First-principles data

[r²SCAN with HSE06 band edges] SrLa2O4 (strontium lanthanum oxide) (space group No. 227), O interstitial, at the chemical potential limit most favorable to the defect: ΔH_f (E_F = E_VBM + E_g/2) = 0.87 eV